## Ta5Sb4 [I4/m], spin-orbit: if heavy
Eliashberg theory (on r2SCAN's linear response, with PBEsol's spin-orbit correction) results
superconducting temperature by isotropic Eliashberg theory in r2SCAN, with any correction for spin-orbit coupling: 0.0 K
superconducting temperature by anisotropic Eliashberg theory in r2SCAN, with any correction for spin-orbit coupling: 0.0 K
electron-phonon coupling λ in r2SCAN, with any correction for spin-orbit coupling: 0.32
logarithmic mean energy of the phonons that couple in r2SCAN, with any correction for spin-orbit coupling: 12.6 meV
Sommerfeld coefficient γ in r2SCAN, with any correction for spin-orbit coupling: 11.20 mJ/(mol K²)
product of λ and the phonons' mean square energy: 73 meV²

## TiV2C3 [C2/m], spin-orbit: if heavy
isotropic Eliashberg theory in r2SCAN results
superconducting temperature by isotropic Eliashberg theory in r2SCAN, with any correction for spin-orbit coupling: 9.2 K

## Ti5CN4 [I4/m], spin-orbit: if heavy
isotropic Eliashberg theory in r2SCAN results
superconducting temperature by isotropic Eliashberg theory in r2SCAN, with any correction for spin-orbit coupling: 6.3 K